* Cd2 Cl7 Tl1 (space group R-3m, rhombohedral): r2SCAN+rVV10 volume of the unit cell (hexagonal axes) 1721 Å³, number of atoms in the cell 60
* ferruccite (NaBF4): PET-OMat (a learned potential that was trained on PBE), at its own relaxed structure and not DFT's unit cell volume (Z = 4) 302.9 Å³, volume per atom 12.62 Å³
* Li2 Nb1 Rb1 S4 (space group I-42m, tetragonal): r2SCAN cell volume (16 atoms) 397.6 Å³, volume per atom 24.85 Å³
* Ag2CdZn3Ga2Se8 (space group P1): r2SCAN volume of the unit cell 392.5 Å³, number of atoms in the cell 16, volume per atom 24.53 Å³
* BaPd (space group Cmcm): r2SCAN unit-cell volume 245.0 Å³, number of formula units Z 4
* InGaS2 (space group R3m): r2SCAN+rVV10 volume of the unit cell (hexagonal axes, 12 atoms) 286.0 Å³
* Ni1 Pd1 Si2 (space group Pmc2_1, orthorhombic): PBEsol unit cell volume 105.4 Å³, number of formula units Z 2
* Nb3CO2 (space group P-3m1): PBEsol volume of the conventional unit cell 66.30 Å³, number of atoms in the cell 6, volume per atom 11.05 Å³
* Lu2 N4 Nb1 O2 Ta1 (space group Pm, monoclinic): r2SCAN unit cell volume (10 atoms) 127.6 Å³, volume per atom 12.76 Å³
* Rb2TaNbO6 (space group Amm2): MACE-MPA-0+D3(BJ) (machine-learned potential) volume of the conventional unit cell (20 atoms) 273.9 Å³
* Hf5 W1 Zn2 (space group I4/mmm, tetragonal): MS-B86bl cell volume (16 atoms) 301.4 Å³, volume per atom 18.84 Å³
* stannite Cu2HgGeS4: HSE06 conventional cell volume 322.7 Å³, number of atoms in the cell 16, volume per atom 20.17 Å³
* As5 Ga4 In4 P2 Sb1 (space group Fmm2, orthorhombic): PET-OMat-S (machine-learned potential) cell volume V (64 atoms) 1703 Å³
* Au2 I2 P3 Te1 (space group Pm, monoclinic): PBEsol volume of the unit cell 201.0 Å³, number of atoms in the cell 8, volume per atom 25.12 Å³
* H1 Li1 S1 (space group Pmc2_1, orthorhombic): r2SCAN conventional cell volume 186.9 Å³, number of atoms in the cell 12
* Heusler VCo2Al: SCAN+rVV10 unit cell volume 184.3 Å³, number of atoms in the cell 16, volume per atom 11.52 Å³
* KHg2AlS4 (space group I222): HSE06 conventional cell volume 430.2 Å³, number of atoms in the cell 16
* As1 Pb1 Sc4 Te2 (space group P2/m, monoclinic): HSE06 unit cell volume 194.8 Å³, number of formula units Z 1, volume per atom 24.35 Å³
* C1 Ir1 Th1 (space group P4_2/mmc, tetragonal): PBE conventional cell volume 110.1 Å³, number of formula units Z 2
* Cd2SSe (space group Cm): rev-vdW-DF2 unit cell volume (16 atoms) 446.9 Å³
* Fe3 Ga12 Ru1 (space group Amm2, orthorhombic): r2SCAN volume of the conventional unit cell 513.2 Å³, number of formula units Z 2
* Co1 O3 Ta1 (space group R-3, rhombohedral): r2SCAN+rVV10 unit cell volume (hexagonal axes) 328.1 Å³, number of formula units Z 6, volume per atom 10.94 Å³
* Ag1 Mg2 Y1 (space group F-43m, cubic): optPBE-vdW unit-cell volume (Z = 4) 360.5 Å³
* As1 F6 Tl1 (space group R-3m, rhombohedral): PBE volume of the conventional unit cell (hexagonal axes, Z = 3) 417.1 Å³